DFT results

HSE06 predicts that V on Li's site in K2LiInAs2 (Cmce) has an E(+2/+1) - E$_{VBM}$ of 0.35 eV, an E$_{CBM}$ - E(+2/+1) of 1.07 eV, an E(+1/0) - E$_{VBM}$ of 1.37 eV and an E$_{CBM}$ - E(+1/0) of 0.04 eV.
r²SCAN predicts that Mg on Al's site next to N on O's site in alpha-Al2O3 (R-3c) (remark: Mg_Al–N_O(+4) can rearrange into a lower defect; Mg_Al–N_O(+4) may not be converged) has an E(+4/+3) - E$_{VBM}$ of -0.67 eV.
r²SCAN with HSE06 band edges predicts that the V$_{\mathrm{Er}}$ defect in NaErO$_2$ (C2/c) (4e site (0, 0.31, 0.25)) (remark: further charges may be stable; 4f levels left out) has an E(+2/+1) - E$_{VBM}$ of 0.33 eV, an E$_{CBM}$ - E(+2/+1) of 5.54 eV, an E(-2/-3) - E$_{VBM}$ of 2.21 eV and an E$_{CBM}$ - E(-2/-3) of 3.66 eV.
r²SCAN with HSE06 band edges gives interstitial H in Ca2HfO4 (Pbam) an E(+1/-1) - E$_{VBM}$ of 3.46 eV and an E$_{CBM}$ - E(+1/-1) of 2.00 eV.